{"compound": "Cs2K2RuO4", "space_group": "C2/m, monoclinic", "method": "r2SCAN meta-GGA", "mean Bader basin volume (Cs) [Å³]": 33.7, "mean Bader basin volume (K) [Å³]": 20.4, "mean Bader basin volume (Ru) [Å³]": 19.7, "mean Bader basin volume (O) [Å³]": 16.5}
{"compound": "BaAgF5", "space_group": "C2/c, monoclinic", "method": "HSE06 hybrid DFT", "calculated band gap [eV]": 2.08}
{"compound": "MgAg4Zn2", "space_group": "I4/mmm, tetragonal", "method": "r2SCAN meta-GGA", "field gradient Vzz (Zn) [×10²¹ V/m²]": -1.23, "field gradient's asymmetry (Zn)": 0.00, "quadrupole coupling size (Zn) [MHz]": 3.63, "highest NQR line (Zn) [MHz]": 1.09}
{"compound": "Ac3AuO6", "space_group": "P2/m, monoclinic", "method": "r2SCAN meta-GGA", "energy of formation [eV per atom]": -2.87}